Computed values

Cu(0.15% Y) alloy with 60 nm grains separated by Σ5(100) twist boundaries | PBE segregation energy in McLean's isotherm | residual solute concentration in the matrix: 0.029 at%
As1 Li7 O10 Si2 (space group P2_1) | DFT-r2SCAN | net magnetic moment μ: 0.0 μB/atom
copper gallium oxide (space group R-3m), temperature: 300 | Boltzmann equation in PET-MAD, on a structure that the potential relaxed and DFT didn't | off-diagonal fraction κOD/κL at room temperature (phonon Boltzmann transport, MLFF): 1 % | four-phonon scattering fraction for heat-carrying phonons at room temperature (BTE, MLIP): 15 % | phonon mean free path at 50% cumulative lattice thermal conductivity at room temperature (BTE, machine-learning potential): 93.4 nm
F7 K3 Mn2 (space group I4/mmm) | DFT-r2SCAN | density ρ: 3.19 g/cm^3 | E_hull (compound itself excluded from the hull): -1 meV atom⁻¹ | cohesive energy Ec: 4.25 eV/atom
Hg5Cl4 (space group C2/m) | r2SCAN+rVV10 | formation energy: -0.6 eV/atom
magnesium orthostannate (space group P4_122), temperature: 300, bands: hse06, carriers: electrons, doping: 19 | strained cells' stresses (r2SCAN) | P-wave modulus (AMSET input): 247 GPa
Cl1 F1 Na2 (space group P4/mmm), (110) surface, 10.6 Å thick film | DFT-PBEsol | E_vac − E_VBM: 6.6 eV
ScZn10Al2 (space group Immm) | r2SCAN+rVV10 | ωp (maximum over directions): 5.75 eV | range of the plasma energy ħω_p over all directions (highest minus lowest): 1.19 eV
Lu2 Ru1 Zn1 (space group Fm-3m) | DFT-PBEsol | ωln: 11.1 meV | electron–phonon coupling constant times mean square phonon energy: 59 meV²
O5 Rb4 W1 (space group C2) | TASK | calculated band gap: 4.8 eV
Bi1 Mg1 Na1 (space group P4/nmm) | DFT-r2SCAN | density ρ: 4.91 g/cm^3 | cohesive energy Ec: 2.22 eV/atom
RhSn (space group Pm-3m) | DFT-PBE | density ρ: 10.54 g/cm^3 | cohesive energy Ec: 4.75 eV/atom | density of states at the Fermi level: 0.85 per eV per atom
Ag1 Cu1 I2 (space group P-4m2) | r2SCAN+D4 | electron DOS mass: 0.20 mₑ | smallest splitting between the lowest and next conduction bands near the conduction band minimum: 1.56 eV | minimum directional electron effective mass: 0.20 mₑ | maximum directional electron effective mass: 0.21 mₑ | energy separation to the next conduction band at the CBM: 1.76 eV | hole DOS mass: 2.22 mₑ
H1 K2 Nb1 O4 (space group Cm) | DFT-PBEsol | density ρ: 3.71 g/cm^3
Cd1 Se4 Zn3 (space group P-43m) | DFT-PBEsol | polycrystalline shear modulus in the Voigt-Reuss-Hill approximation: 24.10 GPa | isotropic Young's modulus in the Voigt–Reuss–Hill (VRH) scheme: 63.96 GPa | highest Gamma-point phonon wavenumber of the calculated cell: 210.9 1/cm | mixing energy relative to ZnSe and CdSe in the F-43m structure: 12.28 meV atom⁻¹ | Hill-averaged Poisson ratio: 0.327 | isotropic aggregate VP: 4.148 km/s
selenium(IV) oxide (space group P4_2/mbc) | DFT-HSE06 | calculated band gap: 5.1 eV